Cs₂TcCl₅F (I4mm, No. 107); r2SCAN+rVV10; net magnetization: 0.00 μB per atom